1. Ge3Si3N8 (space group P-6): PET-OMat-S (machine-learned potential) unit-cell volume 162.5 Å³, number of formula units Z 1